LiAgMnI4 [I-4] by HSE06 hybrid DFT -> calculated minimum direct band gap 3.81 eV, calculated Eg (with SOC) 3.54 eV